First-principles data

crystal  symmetry  case  functional  remark  result  experiment
Al8Ca3Li  P-4m2  -  r²SCAN  -  CIELAB a* − b* 9  -
Ta3Nb3C5N  Pm  -  r²SCAN  doubtful: the cells may differ in a second way, such as a distortion that only some of them made, so their differences needn't come from the stated change  electronic density of states near the Fermi level (within about 0.4 eV) 0.368 states/eV per atom; enthalpy of mixing ΔH_mix from the Pm end members TaNbN2 and TaNbC2 -12.07 meV atom⁻¹  -
wurtzite InN  -  -1.6% biaxial strain in the (0001) plane  PBEsol on HSE06 bands with spin–orbit coupling  -  directionally averaged electron mobility at 300 K 4234 cm2/V·s; mean mobility of electrons parallel to the strained plane at T = 300 K 3724 cm2/V·s; out-of-plane electron mobility at 300 K under in-plane strain 5252 cm2/V·s; hole mobility μh at 300 K (averaged over directions) 60.37 cm2/V·s; average hole drift mobility in the plane of strain at 300 K 64.80 cm2/V·s  InN (wurtzite, P63mc): electron mobility 3200 cm²/(V s) (298 K, low doping); unstrained InN (wurtzite, P63mc): hole mobility 30 cm²/(V s) (300 K)
In2Cd  Fm-3m  -  PET-OMat-S (machine-learned potential)  -  volume per atom 28.5 Å³ per atom  -
Pb2CO3I2  P21/c  -  r²SCAN+rVV10  -  crystallographic density Dx 6.87 g/cm3; signed distance to the hull of all other phases (positive above) 5 meV atom⁻¹; cohesive energy 4.40 eV/atom  -
Tl2TeCl6  R-3  -  G0W0 with the Bethe-Salpeter equation (from r²SCAN)  -  lowest direct excitonic transition energy from G₀W₀ and the Bethe–Salpeter equation 3.80 eV; theoretical exciton binding energy included in the optical gap 0.47 eV  -
rock-salt PbTe  -  +0.5% biaxial strain in the (001) plane  GGA-PBEsol  -  theoretical minimum direct energy gap 0.669 eV  unstrained PbTe (rocksalt, Fm-3m): smallest direct gap 0.32 eV (300 K, direct)
fcc In  -  -  r²SCAN  -  electronic density of states near the Fermi level (within about 0.4 eV) 0.441 states/eV per atom  -
Al2CrS4  I222  -  r²SCAN  -  crystallographic density Dx 2.58 g/cm3; signed distance to the hull of all other phases (positive above) 82 meV atom⁻¹; cohesive energy 4.28 eV/atom  Al2CrS4 (spinel, Fd-3m): density 3.19 g/cm³ (X-ray density)
CdPb2S3  P-3m1  -  DFT-LDA  -  K0 74 GPa  -
V2Sr7O11  I4/mmm  -  r²SCAN+U  the magnetic order is undecided  largest atomic magnetic moment 0.80 μ_B; energy of the lowest non-ferromagnetic order relative to the ferromagnetic state -3 meV per magnetic atom  -
SnP  P-3m1  no spin  r²SCAN  -  crystallographic density Dx 4.59 g/cm3; cohesive energy 3.29 eV/atom; Fermi-level density of states 0.028 per eV per atom  SnP (hexagonal): density 4.98 g/cm³ (298 K)
Zn3CdMg2O6  P31m  -  MACE-MPA-0 (machine-learned potential)  -  shear modulus (VRH average) 34.58 GPa; VRH Young's modulus 94.08 GPa; Γ-point frequency of the computational cell's topmost phonon branch 541.5 cm^-1; enthalpy of mixing ΔH_mix from the P3m1 end members CdZnO2 and MgZnO2 -7.128 meV atom⁻¹; polycrystalline Poisson's ratio ν (Hill average) 0.360; speed of sound (longitudinal, polycrystalline) 5.719 km s⁻¹  -
MnKCl3  Pnma  -  GGA-PBE  -  crystallographic density Dx 2.66 g/cm3; signed distance to the hull of all other phases (positive above) 3 meV atom⁻¹; cohesive energy 3.30 eV/atom  MnKCl3 (tetragonal perovskite): density 2.67 g/cm³ (flotation in toluene)
InSrIO6  P312  -  HSE06+D3  -  volume per atom 14.4 Å³ per atom  -
Mn3SeS2  P-62m  -  r²SCAN  -  crystallographic density Dx 4.75 g/cm3; signed distance to the hull of all other phases (positive above) 34 meV atom⁻¹; cohesive energy 4.05 eV/atom  -